First-principles data

YFe2Ge2 (I4/mmm), (101) surface, ending in half a plane of Y over Fe / r²SCAN / sphere-integrated magnetic moment of the topmost iron atoms: 2.61 μ_B
CoNa6Se4 (P63mc, No. 186), (11-20) face, terminated by Na (out of NaSe) over Se (out of NaSe) and Na / r²SCAN / sphere-integrated magnetic moment of the topmost cobalt atoms: 2.40 μ_B